Computed values

When Cr2Si2O7 (C2/m) is calculated with r2SCAN+U, the bulk over shear modulus is 2.15, the longitudinal sound speed is 8.95 km/s, the transverse sound speed is 4.79 km/s, the mean sound speed is 5.35 km/s, the Debye temperature is 728 K and the minimum lattice thermal conductivity is 2.2 W/(m K).

When trigonal Ti4Nb3Pt2 (P-3m1, No. 164) is calculated with r2SCAN meta-GGA, the states at the Fermi level per eV per atom of its element (Ti 3d) is 0.50, the states at the Fermi level per eV per atom of its element (Nb 4d) is 0.54 and the states at the Fermi level per eV per atom of its element (Pt 5d) is 0.10.

When tetragonal Ga2SiS (I-42d, No. 122) (temp. 300 K) is calculated with r2SCAN meta-GGA, the lattice thermal conductivity (a) is 13 W/(m K), the lattice thermal conductivity (b) is 13 W/(m K) and the lattice thermal conductivity (c) is 13 W/(m K).

When tetragonal KAuSe2 (P4/mbm, No. 127) is calculated with DSH, the theoretical band gap is 1.97 eV.

When tetragonal Hf2Zn (I4/mmm, No. 139) is calculated with r2SCAN meta-GGA, the interband ε2 (0.5 eV) is 19, the interband ε2 (0.75 eV) is 19, the interband ε2 (1 eV) is 23, the interband ε2 (1.25 eV) is 23, the interband ε2 (1.5 eV) is 16 and the interband ε2 (2 eV) is 21.

We ran GGA-PBEsol on tetragonal ordered Sr2.5Ca0.5Cd2 (P4/mmm, No. 123) and found that its density of states within about 0.2 eV of the Fermi level is 0.803 states/eV per atom.

We ran r2SCAN+rVV10 on orthorhombic RaInSb (Pnma, No. 62) and found that its electrons per atom (filled shells, In 5s) is 1.3, its band centre from the Fermi level (filled shells, In 5s) is -5.77 eV, its electrons per atom (filled shells, In 5p) is 2.1, its electrons per atom (filled shells, Sb 5s) is 1.7, its band centre from the Fermi level (filled shells, Sb 5s) is -8.98 eV and its electrons per atom (filled shells, Sb 5p) is 4.3.

When tetragonal ZrWCoSi2 (I-4m2, No. 119) ((110) plane strained biaxially by +3%, remaining dimensions unchanged) is calculated with GGA-PBEsol, the lowest optical phonon at the zone centre (negative if imaginary) is 85.21 cm⁻¹.

We ran r2SCAN+rVV10 on triclinic C20H18O (P-1, No. 2) and found that its electron mass (at 7° from the normal to the bc plane) is 3.8 m_e and its electron mass (at 7° from [011]) is 14 m_e.

We ran r2SCAN+U+rVV10 on gamma-iron(III) oxyhydroxide (Cmc21, No. 36) (temp. 600 K) and found that its median free path (heat carriers) is 26 nm, its median speed (heat carriers) is 3.7 km/s and its median lifetime (heat carriers) is 5.7 ps.

When trigonal BaMnP2Se8 (P-3, No. 147) is calculated with GGA-PBEsol, the bulk modulus is 31 GPa.

When monoclinic Cs2NaCu2Cl6 (C2/m, No. 12) is calculated with r2SCAN meta-GGA, the mean spins with what they induce (Cu) is 0.50 μB.